Calculated properties

Formula & Symmetry & Functional & Unit-cell volume (hexagonal axes, 6 atoms) [Å³] \\
\hline
RuIr & R$\bar{3}$m & PET-OMAD-S (machine-learned potential) & 82.18 \\